First-principles data

compound  space group  functional  onset of empty d states above E$_{C}$ in HSE06-based G0W0 [eV]
cubic CaFe$_{3}$Ti$_{4}$O$_{12}$  Im$\bar{3}$, cubic  spin-polarised G0W0 from HSE06  0.00